Crystal; Symmetry; Functional; Result
Ti5TaFe6; Immm; GGA-PBEsol; unit cell volume (24 atoms) 302.9 Å³
HfPdGeSi; Pmn2_1, no. 31; r²SCAN; volume of the unit cell (Z = 2) 138.7 Å³
CaBeZn2S4; P3m1, no. 156; LDA; volume of the unit cell (Z = 1) 156.1 Å³
TbFe4As3; C2/m, no. 12; r²SCAN; "unit cell volume 272.2 Å³; number of atoms in the cell 16"
AuAlSeTe; I2_12_12_1, no. 24; GGA-PBEsol; "unit cell volume 425.9 Å³; number of formula units Z 4"
marcasite-type FeSe2; Pnnm, no. 58; r²SCAN; cell volume (Z = 2) 98.70 Å³
tetragonal YNbO4; I41/a; MACE-MPA-0 (machine-learned potential); "volume of the conventional unit cell (Z = 4) 311.2 Å³; volume per atom 12.97 Å³"
NiCuAl2; P4/mmm, no. 123; PET-OMat-S (machine-learned potential); cell volume V (4 atoms) 50.11 Å³
Sr2IrO4; I4/mmm, no. 139; LDA; "unit cell volume 186.3 Å³; number of formula units Z 2; volume per atom 13.31 Å³"
CsF2; I4/mmm; HSE; "volume of the unit cell 131.4 Å³; number of atoms in the cell 6"
Ba2CuGe2O7; P-421m; MACE-MPA-0 (machine-learned potential); "conventional cell volume 407.8 Å³; number of formula units Z 2"
LaIr3Si2; P6/mmm, no. 191; r²SCAN; unit cell volume (Z = 1) 100.9 Å³